DFT results

crystal  symmetry  case  theory  MLIP harmonic C_V(298 K) [J/(mol K)]  measured
SrC3  C2/m  -  PET-MAD, harmonic, at constant volume, on a structure that the potential relaxed and DFT didn't  68.8  -
Sr(CF4)6(PF6)2  No. 148  -  a learned potential, harmonic, at constant volume, without any electrons' part, on a structure that the potential relaxed and DFT didn't  725  -
yttrium manganese oxide (Y3MnO6)  No. 36  -  PET-OMat, harmonic, at constant volume, on a structure that the potential relaxed and DFT didn't  205  -
W-Sn compound W3Sn2  No. 164  -  PET-MAD, harmonic, at constant volume, on a structure that the potential relaxed and DFT didn't  119.5  -
holmium nitride (Ho3N2)  No. 164  element: Ho  a learned potential, harmonic, at constant volume, without any electrons' part, on a structure that the potential relaxed and DFT didn't  109.0  -
Gd2InSbO7  No. 74  -  a learned potential, harmonic, at constant volume, without any electrons' part, on a structure that the potential relaxed and DFT didn't  213  -
ZnO3H4  R3  -  a learned potential, harmonic, at constant volume, without any electrons' part, on a structure that the potential relaxed and DFT didn't  106.4  -
CuNOF4  No. 2  -  a learned potential, harmonic, at constant volume, on a structure that the potential relaxed and DFT didn't  138.6  -
chalcopyrite LiAlTe2  -  -  a learned potential, harmonic, at constant volume, on a structure that the potential relaxed and DFT didn't  90.0  -
TeO2  No. 14  -  a learned potential, harmonic, at constant volume, without any electrons' part, on a structure that the potential relaxed and DFT didn't  57.9  TeO2 (P41212): heat capacity 63.9 J/(mol K) (298 K)
Mg-Pd-Bi compound MgPdBi2  No. 164  -  PET-MAD, harmonic, at constant volume, on a structure that the potential relaxed and DFT didn't  96.8  -
lanthanum zinc phosphide (La2Zn3P4)  No. 31  -  PET-MAD, harmonic, at constant volume, on a structure that the potential relaxed and DFT didn't  208.8  -
Mo3PN4  Pnma  -  PET-MAD, harmonic, at constant volume, on a structure that the potential relaxed and DFT didn't  144.0  -
Gd3GaO6  Cmc21  -  a learned potential, harmonic, at constant volume, without any electrons' part, on a structure that the potential relaxed and DFT didn't  200  -
calcium silver copper chloride (CaAgCuCl4)  No. 62  -  PET-MAD, harmonic, at constant volume, on a structure that the potential relaxed and DFT didn't  166.6  -
tin niobium oxide (Sn2Nb2O7)  No. 12  -  a learned potential, harmonic, at constant volume, without any electrons' part, on a structure that the potential relaxed and DFT didn't  218  -
Ba2SmMgN3  C2/m  -  PET-OMat, harmonic, at constant volume, on a structure that the potential relaxed and DFT didn't  152.6  -
titanium molybdenum arsenide (Ti2MoAs5)  No. 12  -  PET-MAD, harmonic, at constant volume, on a structure that the potential relaxed and DFT didn't  186.4  -
NO2F  No. 63  -  a learned potential, harmonic, at constant volume, without any electrons' part, on a structure that the potential relaxed and DFT didn't  65.6  -
Y3Zr9Pt9Au3Sb16  No. 146  -  a learned potential, harmonic, at constant volume, without any electrons' part, on a structure that the potential relaxed and DFT didn't  960  -
zirconium titanium nitride (Zr3TiN5)  No. 63  -  PET-MAD, harmonic, at constant volume, on a structure that the potential relaxed and DFT didn't  171.0  -
Ta4Si  P2/c  -  PET-MAD, harmonic, at constant volume, on a structure that the potential relaxed and DFT didn't  116.0  -
lanthanum yttrium gallium oxide (LaYGa2O6)  No. 146  -  a learned potential, harmonic, at constant volume, on a structure that the potential relaxed and DFT didn't  195  -
NbNOF6  No. 2  -  a learned potential, harmonic, at constant volume, without any electrons' part, on a structure that the potential relaxed and DFT didn't  180.9  -